Simulation summary

CsICl2 (R-3m) by r²SCAN+D4 => unit cell volume (hexagonal axes, 12 atoms) 424.5 Å³
rocksalt yttrium nitride by GGA-PBE => unit cell volume 117.4 Å³, number of formula units Z 4
GaZn2AsS2 (Cmc21, no. 36) by r²SCAN => unit cell volume (Z = 4) 496.6 Å³, volume per atom 20.69 Å³
L12 Pt3Zn (Pm-3m) by GGA-PBEsol => unit cell volume (Z = 1) 58.20 Å³
V$_{2}$RhNi (P4/mmm) by HSE => unit cell volume 49.81 Å³, number of atoms in the cell 4, volume per atom 12.45 Å³
Fe6CoPt (Amm2) by EAM (force field) => unit cell volume (Z = 2) 183.9 Å³
Mg$_{4}$TeSe$_{3}$ (R3m) by revTPSS => unit cell volume (hexagonal axes) 679.0 Å³, number of formula units Z 3, volume per atom 28.29 Å³
Pt$_{2}$ZnSe$_{3}$ (P$\bar{3}$m1) by GGA-PBEsol => unit cell volume 229.5 Å³, number of formula units Z 2, volume per atom 19.12 Å³